Formula  Space group  Functional  Result
NaNb3O8  Ia-3  HSE06, of the electrons alone, at long wavelengths  refractive index anisotropy (Δn) 0.000; refr. index 2.366
TiTaPt2  P4/mmm  r²SCAN  plasma energy ħω_p 5.63 eV; r.m.s. Fermi speed 5.28 ×10⁵ m/s; ρ_0λ product 9.32 ×10⁻¹⁶ Ω m²; lowest free-carrier plasma energy 5.12 eV; largest intraband plasma frequency 6.52 eV; best-axis ρλ 7.78 ×10⁻¹⁶ Ω m²